Formula  Symmetry  Case  Theory  Remark  Result
lithium hexafluoromanganate(IV)  P-3m1  -  r²SCAN+U  -  hole mass (in the ab plane) 17 m_e; hole mass (along c) 3.0 m_e
C4H20MnN4O18V6  P-1  -  r²SCAN+U+rVV10  -  electrons per atom (filled shells, N 2p) 3.9; band centre from the valence band top (filled shells, N 2p) -7.76 eV; electrons per atom (filled shells, H 1s) 0.5; band centre from the valence band top (filled shells, H 1s) -6.79 eV; electrons per atom (filled shells, Mn 3d) 5.1; band centre from the valence band top (filled shells, Mn 3d) -2.09 eV
SrSiAs2  I-42d  -  HSE06+D3  -  energy of formation -0.7 eV/atom
CrFe8  I4/mmm  -  r²SCAN  -  interband ε2 (0.5 eV) 62; interband ε2 (0.75 eV) 48; interband ε2 (1 eV) 38; interband ε2 (1.25 eV) 32; interband ε2 (1.5 eV) 30; interband ε2 (2 eV) 25
MnNiRhIn  F-43m  -  r²SCAN  -  absorption of a small sphere in water (400 to 700 nm) 20 μm²/μm³; absorption of a small sphere in water (700 to 1350 nm) 7.5 μm²/μm³
A15 V3Sb  Pm-3n  -  r²SCAN  -  reflectance (450 nm) 61 %; reflectance (550 nm) 61 %; reflectance (633 nm) 64 %; reflectance (650 nm) 64 %
BaPtBi  C2/m  -  r²SCAN+rVV10  -  unscreened plasma energy of free electrons 3.17 eV; least unscreened plasma energy over polarisations 0.94 eV; lowest plasmon 10.57 eV; sunlight absorbed by an opaque piece 55 %; daylight through a 10 nm film 38 %; width of hyperbolic range 0.53 eV
Ti2Ta4Nb  P-1  -  r²SCAN  -  mean Bader basin volume (Ti) 12.3 Å³; mean Bader basin volume (Ta) 20.4 Å³; mean Bader basin volume (Nb) 18.4 Å³
AgPdAsO6  P-31c  -  r²SCAN  -  energy above hull 92 meV/atom; cohesive energy 3.61 eV/atom; density 6.47 g/cm³
Mo3GaC2  P6_3/mmc  -  r²SCAN+rVV10  -  density of states within about 0.4 eV of the Fermi level 0.648 states/eV per atom
Co4Si  I4/m  (110) surface, ending in half a plane of Si over Co  r²SCAN  -  outer atoms move out from slab middle (Si) -0.24 Å
AgBS2  I-42d  -3% biaxial strain in the (001) plane  PBEsol  -  energy relative to the unstrained cell 11.07 meV/atom; mean in-plane stress, positive in tension -3.849 GPa
lithium nickelate  C2/m  (10-1) surface plane  r²SCAN  -  surface energy 0.8 J/m2
GaPSe3S  P1  -  r²SCAN+rVV10 and r²SCAN  -  largest shear thickness coupling k2 0.5 %; largest clamped film e31f 0.15 C/m²; largest harvesting figure 0.27 GPa
InPAs (As content 37.8%)  F-43m  random substitutional alloy  r²SCAN+rVV10  -  volume 26 Å³/atom
film of SiC2N4 (100) on InGaO3 (10-12)  -  -  r²SCAN+rVV10  -  shortest distance across 1.61 Å
film of Sc4C3 (110) on Ge (110)  -  -  r²SCAN+rVV10  -  work of separation 2.67 J/m²; shortest distance across 1.97 Å; interface dipole -2.34 eV
PbLaBr5  P21/m  -  r²SCAN+rVV10  -  mean Bader charge (Pb) 1.21 e; mean Bader charge (La) 1.99 e; mean Bader charge (Br) -0.64 e
Cu2ZrBi2  P-3m1  -  WC  -  volume 23 Å³/atom
AlB2-type yttrium diboride  -  at 300 K  r²SCAN  -  cubic forces at classical thermal displacements percent of harmonic 13; four phonon percent of heat carrying phonons scattering 6; tunnelling percent of conductivity 0.00
ordered W0.5Mo0.5Se2  Cmm2  -  r²SCAN+rVV10  -  electron mass within layers 0.82 m_e; electron density of states mass 1.3 m_e; effective density of conduction states at 300 K 3.6e+19 per cm³; distance to the next conduction band 0.03 eV; hole mass 0.97 m_e; hole mass within layers 0.96 m_e
Pb2Bi2Se5  P-3m1  -  r²SCAN+rVV10 and r²SCAN  -  mean longitudinal polar phonon 18 meV
LuRu4B4  I4_1/acd  -  r²SCAN  -  states at the Fermi level per eV per atom of its element (Lu 5d) 0.60; states at the Fermi level per eV per atom of its element (Lu 4f) 0.012; states at the Fermi level per eV per atom of its element (Ru 4d) 1.27; states at the Fermi level per eV per atom of its element (B 2p) 0.22
Sr2SnTe4  Ama2  -  r²SCAN+rVV10  -  energy above hull 48 meV/atom; cohesive energy 3.68 eV/atom; density 5.17 g/cm³; formation energy with spin-orbit coupling -1.196 eV/atom
SrTaIr  P4/nmm  -  PBEsol  -  resistivity times mean free path, ρλ (in the basal plane) 10.96 10⁻¹⁶ Ω m²; resistivity times mean free path, ρλ (along c) 107.2 10⁻¹⁶ Ω m²; Poisson's ratio (Hill average) 0.282; longitudinal speed of sound in a polycrystal 3.249 km/s; transverse speed of sound in a polycrystal 1.791 km/s; elastic Debye temperature 203.4 K
C14H12CuN4O4  C2/c  -  r²SCAN+rVV10  -  hole mass (along a) 10 m_e
KAlTe2  I-42d  -  HSE06+D3  -  computed band gap 3.0 eV
c-indium(III) oxide  -  complex formed by tin on the indium site and carbon on the oxygen site  HSE06  -  binding energy (positive if they attract) (Fermi level at the conduction band's bottom) 0.34 eV; binding energy (positive if they attract) (between neutral defects) 0.34 eV
Pt2RhGa  P4/mmm  -  r²SCAN  -  field gradient Vzz (Rh) -5.04 ×10²¹ V/m²; field gradient's asymmetry (Rh) 0.00; field gradient Vzz (Ga) 1.10 ×10²¹ V/m²; field gradient's asymmetry (Ga) 0.00; quadrupole coupling size (Ga) 4.53 MHz; highest NQR line (Ga) 2.26 MHz
LiAgHgBr4  Imma  -  r²SCAN+rVV10  -  mean Bader basin volume (Li) 4.0 Å³; mean Bader basin volume (Ag) 19.5 Å³; mean Bader basin volume (Hg) 26.7 Å³; mean Bader basin volume (Br) 35.0 Å³
Pb2SnS3  Pmmn  (110) surface, 11.7 Å film  TASK  -  surface ionization energy 4.4 eV
1T-hafnium diselenide  -  conduction-band electrons  r²SCAN + spin-orbit coupling  The undoped crystal's own electrons and holes change the coefficient by 10 μV/K or more up to 10¹⁸ per cm³ at 600 K and up to 10¹⁹ at 900 K, and the second set's often at heavier doping and lower temperature too. Those values hang on the gap, and on giving electrons and holes the same relaxation time. r2SCAN usually makes a gap too narrow. HSE06 gives these bands a gap of 0.96 eV  highest power factor over relaxation time (300 K) 26 ×10¹⁰ W/(m K² s); highest power factor over relaxation time (600 K) 72 ×10¹⁰ W/(m K² s); highest power factor over relaxation time (900 K) 110 ×10¹⁰ W/(m K² s)